Computed values

Compound & Symmetry & System & Theory & Remark & Result & experiment \\
\hline
bismuth trioxide (Bi₂O₃) & #1 & - & r²SCAN+SOC & - & E_g (r2SCAN+SOC) 1.79 eV & Bi2O3 (α): band gap = 2.85 eV (indirect) \\
sodium cobalt fluoride (Na₅CoF₈) & #65 & - & r²SCAN+U & - & V_zz at the Co nucleus 21.7 ×10²¹ V/m²; asymmetry parameter of the electric field gradient at Co 0.22; size of the Co NMR quadrupolar coupling C_Q 221 MHz; highest pure quadrupole resonance frequency of cobalt 47.1 MHz & - \\
SnTaS₃Se & #6 & - & EV93 & - & near-Fermi-level density of states (DOS, window half-width ≈ 0.2 eV) 0.408 states/eV per atom & - \\
MnCrTe4 & P2/m & - & r²SCAN+rVV10 & - & Mn-projected spin moment magnitude from a calculation with spin-orbit coupling 3.59 μ_B; Cr-projected spin moment magnitude from a calculation with spin-orbit coupling 3.09 μ_B; Te-projected spin moment magnitude from a calculation with spin-orbit coupling 0.17 μ_B & - \\
strontium copper fluoride (SrCu₂F₆) & #12 & - & r2SCAN & - & calculated direct gap E_g^dir 1.55 eV & - \\
titanium gold indium carbide (Ti₄AuInC₂) & #187 & - & PBEsol & - & second-order elastic constant C33 288.5 GPa; second-order elastic constant C44 64.56 GPa; ν_VRH 0.284; isotropic aggregate V_P 5.778 km/s; S-wave velocity of the polycrystalline material 3.173 km/s; elastic Debye temperature θ_D 436.1 K & - \\
orthorhombic indium vanadate & - & - & r²SCAN+D3 & - & E_form -2.3 eV per atom & - \\
cesium zirconium selenide (Cs₂ZrSe₃) & #63 & - & PBEsol & - & lowest optical phonon frequency at Γ (imaginary shown as negative) 25.93 cm⁻¹ & - \\
InAl₅ intermetallic & #12 & - & r2SCAN & - & average QTAIM charge of In -0.36 e; average QTAIM charge of Al 0.07 e & - \\
MgSiAsP & #24 & - & r2SCAN & - & phonon free energy F_ph(50 K) 48 meV per atom; phonon free energy F_ph(100 K) 46 meV per atom; phonon free energy F_ph(200 K) 34 meV per atom; phonon free energy F_ph(298 K) 12 meV per atom; phonon free energy F_ph(600 K) -94 meV per atom; phonon free energy F_ph(1000 K) -291 meV per atom & - \\
Al₄SiO₈ & #12 & V_Si & r²SCAN with HSE06 band edges & further charges may be stable & zero-phonon line for electron capture in charge state -3 2.29 eV; Franck–Condon relaxation energy on electron trapping by the -3 charge state 1.32 eV; mean phonon energy E_ph for capture of an electron by the -3 charge state 83 meV; lower-bound Huang-Rhys factor for capture of an electron by the defect with charge -3 15.8; classical barrier height E_b for radiationless electron capture at defect charge -3 0.18 eV; peak emission energy E_em for electron capture at charge -3 (if radiative) 0.96 eV & - \\
Te₂Se & #186 & +2% uniaxial strain along [1-100] & HSE06+D3 & - & lowest optical phonon frequency at Γ (imaginary shown as negative) 14.94 cm⁻¹ & - \\
lead copper oxide (PbCu₂O₃) & #59 & - & PBEsol & - & V/N 14 A^3/atom & - \\
LaCoN3 & Cmmm & - & r2SCAN & - & calculated band gap 0.0 eV & - \\
SrAl2O4 & P21/m & - & HSE06+BSE & - & exciton binding energy (lowest direct state) 0.948 eV; spectral position of the lowest-energy bright exciton 5.691 eV; RI at 589 nm (incl. excitons) 1.817 & SrAl2O4 (P21): refractive index = 1.663 (at 589 nm, greatest principal value) \\
CaZnAsF & P4/nmm & holes & HSE06+SOC & - & Seebeck coefficient at 900 K and a carrier concentration of 1e+18 cm⁻³ 728 μV/K; Seebeck coefficient at 900 K and a carrier concentration of 1e+19 cm⁻³ 529 μV/K; Seebeck coefficient at 900 K and a carrier concentration of 1e+20 cm⁻³ 332 μV/K; Seebeck coefficient at 900 K and a carrier concentration of 1e+21 cm⁻³ 137 μV/K & - \\
PbPu(AsO4)2 & C2/m & - & r²SCAN shifted to the HSE06 gap & - & real part of the refractive index for E ∥ b at 589 nm 1.86; refractive index along the a axis at 589 nm 1.91; n(589 nm, E ⊥ ab) 1.92 & - \\
titanium chromium zinc carbide (Ti₄Cr₂Zn₃C₃) & #15 & - & r2SCAN & - & n(C 2p) per atom summed over filled states 3.4; C 2p-band center vs. E_F (occupied states) -3.96 eV & - \\
glassy Al₄₀O₆₀ & - & S_Al & HSE06 & this method missed its lab check; a learned potential made the glass; only 3 of 6 sites gave a value; often inside a band & σ of the vertical level E − E_V over sites, q = +1 → +2 0.08 eV & - \\
V₃Pd₂Pt₃ intermetallic & #71 & - & r2SCAN & - & (ρλ)_max (worst transport axis) 25.1 ×10⁻¹⁶ Ω m² & - \\
strontium cobalt niobium oxide (Sr₃Co₂NbO₉) & #5 & - & r²SCAN+U & - & B/G 1.94; longitudinal wave velocity 6.50 km/s; sound velocity v_T (shear mode) 3.60 km/s; average speed of sound 4.01 km/s; Debye temp. 519 K; κ_min 1.4 W/m-K & - \\
dysprosium palladium antimonide (DyPdSb) & #186 & - & r²SCAN+SOC & The undoped crystal's own electrons and holes change the coefficient by 10 μV/K or more up to 10²⁰ per cm³ at 300 K, up to 10²⁰ at 600 K and up to 10²⁰ at 900 K, and the second set's often at heavier doping and lower temperature too. Those values, of which some even have their sign reversed, hang on the overlap, and on giving electrons and holes the same relaxation time. In the DFT code and without spin-orbit coupling, HSE06 gives these bands no gap & Seebeck coefficient at zero doping and T = 300 K -14 μV/K; Seebeck coefficient at zero doping and T = 600 K -9 μV/K; Seebeck coefficient at zero doping and T = 900 K -4 μV/K & - \\
Sr₂NiPt₂ intermetallic & #71 & - & r2SCAN & - & V/N 22 A^3/atom & - \\
CdBeSi₂P₄ & #82 & p-type conduction & r²SCAN+SOC & - & max. power factor/τ (T = 300 K) 21 ×10¹⁰ W/(m K² s); max. power factor/τ (T = 600 K) 62 ×10¹⁰ W/(m K² s); max. power factor/τ (T = 900 K) 96 ×10¹⁰ W/(m K² s) & - \\